DFT results

We ran r2SCAN on rhombohedral Ca2LaNi6Pt3 [No. 166] and found that its formation energy is -0.46 eV/atom.